First-principles data

Crystal  Symmetry  Theory  Remark  Total spin moment [μB/formula unit]
TcCl6  P-31m  DFT-LDA  doubtful: the smearing may have much effect on the result  0.00
VN4  P-1  hybrid DFT (HSE06)  not the ground state  2.87
monoclinic Cr4Nb9S16  No. 5  DFT (r2SCAN)  the magnetic order is undecided  0.00
tetragonal Pt3Ni2Cu  No. 123  DFT-LDA  -  1.54
Fe4IrCoSi2  P-4m2  DFT-LDA  -  9.06
trigonal Hf2CI2  No. 164  r²SCAN+rVV10  -  0.00
Mg6Be24Se25S5  Pm  r²SCAN+rVV10  -  0.00
triclinic Ca12ZrTi11(BO3)24  No. 2  DFT (r2SCAN)  -  0.00
orthorhombic Rb2MnO3  No. 63  r²SCAN+U  -  0.00
tetragonal AmOBr  No. 129  DFT (r2SCAN)  -  6.0
orthorhombic La2Rh3Ga5  No. 72  DFT (r2SCAN)  -  0.00
tetragonal ScNb5C6  No. 123  DFT (r2SCAN)  -  0.00
hexagonal RaCuP  No. 194  r²SCAN+rVV10  -  0.00
rhombohedral Y4Ag3In  No. 166  DFT (r2SCAN)  -  0.00
tetragonal VO2  No. 129  r²SCAN+D4  -  0.00
chalcopyrite CuGaTe2  -  r²SCAN+rVV10  -  0.00